DFT results

- Ni3P [I-4]: AM05 conventional cell volume (Z = 8) 336.3 Å³